Calculated properties

r2SCAN predicts that IrPS [P2_1/c, monoclinic] has a volume of the conventional unit cell of 182.0 Å³, a number of formula units Z of 4 and a volume per atom of 15.17 Å³.
r2SCAN gives Cs2Li3Br5 [C2/m] a volume of the conventional unit cell of 627.2 Å³ and a number of formula units Z of 2.
HSE06 gives double perovskite Ba2MgWO6 [Fm-3m] a volume of the conventional unit cell of 531.5 Å³ and a number of atoms in the cell of 40.
PBE predicts that hcp Rh has a volume of the conventional unit cell of 28.38 Å³ and a number of atoms in the cell of 2.
PET-MAD-S 1.6 (machine-learned potential) gives intermetallic Sr8Mg [I4/mmm, tetragonal] a volume of the conventional unit cell of 935.2 Å³ and a number of formula units Z of 2.
revPBE predicts that intermetallic CoPtAgAl [F-43m, cubic] has a volume of the conventional unit cell (16 atoms) of 239.8 Å³.
PBEsol gives intermetallic RuCu2 [Fm-3m, cubic] a volume of the conventional unit cell (Z = 4) of 180.5 Å³ and a volume per atom of 15.04 Å³.
PET-MAD-S 1.6 (machine-learned potential) gives YLuAl2O6 (yttrium lutetium aluminum oxide) [P-3m1, trigonal] a volume of the conventional unit cell of 114.9 Å³ and a number of formula units Z of 1.
rigid-ion Morse (force field) predicts that MnAl2O4 spinel [Fd-3m] has a volume of the conventional unit cell (Z = 8) of 547.7 Å³.
PBEsol predicts that intermetallic V2PtGa [P4/mmm, tetragonal] has a volume of the conventional unit cell of 54.67 Å³, a number of formula units Z of 1 and a volume per atom of 13.67 Å³.
r2SCAN gives ZrTiSi2O8 [Immm, orthorhombic] a volume of the conventional unit cell of 233.3 Å³ and a number of formula units Z of 2.
r2SCAN gives intermetallic Ti3Fe2Zn [P4/mmm, tetragonal] a volume of the conventional unit cell (6 atoms) of 81.10 Å³ and a volume per atom of 13.52 Å³.
r2SCAN gives Ga4SnO8 [C2/m] a volume of the conventional unit cell of 300.3 Å³ and a number of atoms in the cell of 26.
PBE gives Ga2NAs [P3m1, trigonal] a volume of the conventional unit cell of 69.57 Å³ and a number of formula units Z of 1.
PBE gives cubic PbHfO3 [Pm-3m, cubic] a volume of the conventional unit cell of 71.71 Å³ and a number of formula units Z of 1.
LDA predicts that MoNAs [Cmc21] has a volume of the conventional unit cell (12 atoms) of 147.1 Å³.